| compound | symmetry | theory | remark | result |
|---|---|---|---|---|
| BaBi2 | Fd-3m | r2SCAN+SOC | - | cell volume V (Z = 8) 888.5 Å³ |
| In2Ge2Te5 | P1 | r2SCAN+rVV10 | - | unit cell volume (72 atoms) 2299 Å³; volume per atom 31.93 Å³ |
| Ir3Co | Pm-3m | rSCAN | doubtful: a missing or small moment may come from starting with too little spin, or none | unit cell volume 53.13 Å³; number of atoms in the cell 4 |
| Hg2(SO4)F2 | C2/c | HSE06+D3 | - | unit cell volume (Z = 4) 439.9 Å³ |
| NbV2O7 | Pa-3 | r2SCAN | - | volume of the unit cell 668.8 Å³; number of atoms in the cell 40 |
| Hf4RuCo | P4/mmm | MACE-MPA-0 (machine-learned potential) | - | volume of the unit cell (6 atoms) 109.1 Å³ |
| orthorhombic perovskite CsPbCl3 | - | r2SCAN | - | unit cell volume 673.9 Å³; number of atoms in the cell 20 |
| Mn3Si2 | R-3m | PET-OMat-S (machine-learned potential) | - | conventional cell volume (hexagonal axes, 30 atoms) 384.1 Å³ |